Calculations on monoclinic Ga2InRuMg2 [C2/m] with PBEsol (remark: doubtful: the cell and its end members may not have kept one structure) yield an energy of mixing from Mg2RuGa3 and Mg2RuIn3 in the R-3m structure of 20.61 meV/atom.